Calculations on rhombohedral Se4O9 in R-3 with LDA yield a unit-cell volume (hexagonal axes) of 934.6 Å³, a number of atoms in the cell of 78 and a volume per atom of 11.98 Å³. Calculations on MgAl8 in I4/mmm with LDA yield a unit-cell volume (Z = 2) of 293.3 Å³. With r2SCAN, we obtain for tetragonal Sr2RuCu3Ge4 in P-4m2 a unit-cell volume of 185.1 Å³, a number of formula units Z of 1 and a volume per atom of 18.51 Å³. Calculations on orthorhombic V2TiO5 in Cmcm with r2SCAN yield a unit-cell volume (32 atoms) of 363.1 Å³. With SevenNet-0 (machine-learned potential), we obtain for monoclinic Gd3Na2InS6 in C2/m a unit-cell volume of 590.4 Å³, a number of atoms in the cell of 24 and a volume per atom of 24.60 Å³. With HISS, we obtain for tetragonal Pd5Ni in P4/mmm (remark: doubtful) a unit-cell volume of 87.42 Å³ and a number of formula units Z of 1. Calculations on cubic VN in F-43m with PBE yield a unit-cell volume (Z = 4) of 87.89 Å³. With HSE06, we obtain for orthorhombic MoRuRhPt in Pmmm a unit-cell volume (4 atoms) of 56.45 Å³ and a volume per atom of 14.11 Å³. Calculations on InBiGaAlSb4 in I-4 with optB86b-vdW yield a unit-cell volume (Z = 2) of 550.5 Å³. With r²SCAN+rVV10, we obtain for rhombohedral YCuS2 in R-3m a unit-cell volume (hexagonal axes) of 301.2 Å³ and a number of atoms in the cell of 12. Calculations on monoclinic B5P2AsBi2 in C2 with PBEsol+D3(BJ) yield a unit-cell volume (Z = 2) of 291.5 Å³. With optPBE-vdW, we obtain for trigonal In3Au2Co2Sb3 in P3m1 a unit-cell volume of 221.2 Å³ and a number of atoms in the cell of 10. With r2SCAN, we obtain for orthorhombic Li4IrO4 in Pmmm a unit-cell volume (9 atoms) of 95.40 Å³ and a volume per atom of 10.60 Å³. With LAK, we obtain for tetragonal AgYF4 in P4/mmm a unit-cell volume of 86.79 Å³ and a number of formula units Z of 1. Calculations on monoclinic Rb2BaMgBr6 in P2_1/c with r²SCAN+rVV10 yield a unit-cell volume of 705.8 Å³ and a number of atoms in the cell of 20. With LDA, we obtain for Si3C in Imm2 a unit-cell volume (16 atoms) of 230.2 Å³. Calculations on trigonal AuAg2Sn in P3m1 with r2SCAN yield a unit-cell volume of 78.14 Å³, a number of formula units Z of 1 and a volume per atom of 19.53 Å³. Calculations on monoclinic Zn2GeSiN4 in P2_1 with HSE06 yield a unit-cell volume of 173.0 Å³ and a number of formula units Z of 2. With r²SCAN+rVV10, we obtain for hexagonal CuC6 in P6/mmm a unit-cell volume of 61.06 Å³ and a number of atoms in the cell of 7. Calculations on breyite (CaSiO3) with r²SCAN+rVV10 yield a unit-cell volume of 370.2 Å³, a number of atoms in the cell of 30 and a volume per atom of 12.34 Å³. Calculations on tetragonal NaMg2GaS4 in I-42m with r2SCAN yield a unit-cell volume of 365.3 Å³ and a number of atoms in the cell of 16. With PBE+D3(BJ), we obtain for trigonal WReSSe3 in P3m1 a unit-cell volume (Z = 1) of 113.9 Å³. Calculations on monoclinic LiAgGeO2 in P2_1/c with r2SCAN yield a unit-cell volume (80 atoms) of 1078 Å³. Calculations on tetragonal Zr5CN4 in I4/m with r2SCAN yield a unit-cell volume of 245.2 Å³ and a number of atoms in the cell of 20. Calculations on rhombohedral As2Te2O in R3m with PBE+D4 yield a unit-cell volume (hexagonal axes, Z = 3) of 319.0 Å³. Calculations on trigonal Ga2AlP2Sb in P3m1 with r2SCAN yield a unit-cell volume of 138.0 Å³ and a number of formula units Z of 1. Calculations on monoclinic Ni3Ir2Si5 in C2/m with PBEsol yield a unit-cell volume (Z = 2) of 244.8 Å³. With r²SCAN+U, we obtain for orthorhombic MnF2 in Pmn2_1 a unit-cell volume of 71.16 Å³ and a number of formula units Z of 2. Calculations on tetragonal Zr7Mo in P4/mmm with PET-OMat-S (machine-learned potential) yield a unit-cell volume of 174.0 Å³, a number of atoms in the cell of 8 and a volume per atom of 21.76 Å³. With LDA, we obtain for chalcopyrite CuInSe2 in I-42d a unit-cell volume (16 atoms) of 383.4 Å³. With r²SCAN+rVV10, we obtain for cubic CuTeSe in P2_13 a unit-cell volume (Z = 4) of 256.1 Å³. With r²SCAN+rVV10, we obtain for monoclinic CaMgP2Se6 in Pc a unit-cell volume (20 atoms) of 473.0 Å³.